First-principles data

When Sb$_{2}$Te$_{2}$S (space group R$\bar{3}$m, no. 166) is calculated with r2SCAN+rVV10, the unit cell volume (hexagonal axes, Z = 3) is 449.5 Å³.
When CaLaNi$_{2}$S$_{6}$ (space group Fm$\bar{3}$m, no. 225) is calculated with DFT-PBEsol, the unit cell volume is 716.6 Å³ and the number of atoms in the cell is 40.
When MgCu$_{5}$ (space group C2/m, no. 12) is calculated with PET-MAD-S 1.6 (machine-learned potential), the cell volume V is 149.5 Å³ and the number of atoms in the cell is 12.
We ran DFT (r2SCAN) on Sr2SiSeS3 (space group P21) and found that its cell volume is 363.7 Å³ and its number of formula units Z is 2.
When TiSnS2Se2 (space group Imm2) is calculated with PET-OMat-S (machine-learned potential), the volume of the conventional unit cell is 578.4 Å³, the number of atoms in the cell is 24 and the volume per atom is 24.10 Å³.
When K4MnAuO5 (space group Cmcm) is calculated with PBE+U, the volume of the conventional unit cell is 757.7 Å³, the number of atoms in the cell is 44 and the volume per atom is 17.22 Å³.
We ran GFN1-xTB (tight binding) on GeSi3 (space group R-3) and found that its cell volume V (hexagonal axes, 24 atoms) is 498.9 Å³ and its volume per atom is 20.79 Å³.
When TlY$_{2}$Te$_{3}$ (space group P$\bar{3}$m1, no. 164) is calculated with DFT (r2SCAN), the cell volume is 197.5 Å³, the number of formula units Z is 1 and the volume per atom is 32.91 Å³.
We ran DFT (r2SCAN) on TlSbS$_{3}$ (space group Pnma, no. 62) and found that its unit cell volume (20 atoms) is 498.2 Å³.
When CaHSBr (space group P63mc) is calculated with r2SCAN+rVV10, the unit cell volume (8 atoms) is 194.9 Å³.
When Cd4AlPTe4 (space group P21) is calculated with r2SCAN+rVV10, the unit cell volume is 2524 Å³, the number of formula units Z is 8 and the volume per atom is 31.55 Å³.
When Y$_{2}$ZnGe$_{3}$ (space group Pnma, no. 62) is calculated with DFT (r2SCAN), the unit-cell volume is 502.6 Å³ and the number of formula units Z is 4.
When Li$_{60}$BiTa$_{11}$O$_{60}$ (space group C2/m, no. 12) is calculated with DFT (r2SCAN), the cell volume (264 atoms) is 2577 Å³ and the volume per atom is 9.760 Å³.
We ran r2SCAN+rVV10 on Bi2SnSe4 (space group R-3m) and found that its volume of the unit cell (hexagonal axes, Z = 3) is 597.2 Å³ and its volume per atom is 28.44 Å³.
We ran DFT (r2SCAN) on Ca$_{3}$Si$_{5}$ (space group Fdd2, no. 43) and found that its volume of the unit cell (Z = 8) is 1435 Å³ and its volume per atom is 22.42 Å³.
When LiHf$_{4}$Cu$_{2}$Si$_{4}$P$_{2}$Se$_{2}$Cl (space group I4/mmm, no. 139) is calculated with r2SCAN+rVV10, the volume of the unit cell (32 atoms) is 537.6 Å³.
When LiLaTc$_{2}$O$_{6}$ (space group R$\bar{3}$, no. 148) is calculated with DFT (r2SCAN), the cell volume (hexagonal axes) is 697.8 Å³ and the number of formula units Z is 6.
We ran DFT (r2SCAN) on BaPd$_{4}$Sb$_{3}$ (space group Cmcm, no. 63) and found that its cell volume is 767.4 Å³ and its number of formula units Z is 4.
We ran WC on InBr (space group Fm-3m) and found that its unit cell volume (8 atoms) is 271.8 Å³.
We ran optPBE-vdW on La4Ag5Au (space group Amm2) and found that its unit-cell volume (20 atoms) is 533.6 Å³.
When CaMnIrGe2 (space group I-4m2) is calculated with DFT-PBEsol, the unit cell volume is 172.1 Å³ and the number of formula units Z is 2.
When NpGa$_{2}$ (space group C2/m, no. 12) is calculated with DFT (r2SCAN), the unit cell volume is 261.7 Å³, the number of formula units Z is 4 and the volume per atom is 21.81 Å³.
When KRuO$_{3}$ (space group Pm$\bar{3}$m, no. 221) is calculated with DFT (r2SCAN), the unit cell volume (5 atoms) is 58.45 Å³.
We ran hybrid DFT (HSE06) on RuPt (space group P4/mmm) and found that its cell volume (2 atoms) is 28.24 Å³.